We ran DFT-PBEsol on Ag₄TiSe₄ [I-42m] and found that its cell volume is 429.2 Å³ and its number of atoms in the cell is 18.
When In4Sb3N [P-43m] is calculated with MACE-MPA-0 (machine-learned potential), the volume of the conventional unit cell (Z = 1) is 237.9 Å³.